Calculated properties

We ran r2SCAN meta-GGA on DyRu2Si2 [I4/mmm, tetragonal] and found that its E$_{hull}$ is 0.0 meV/atom, its electronic DOS g(E$_F$) is 0.42 per eV per atom, its band-structure Sommerfeld coefficient γ$_{band}$ is 4.90 mJ/(mol K²) and its density ρ is 8.49 g/cm³.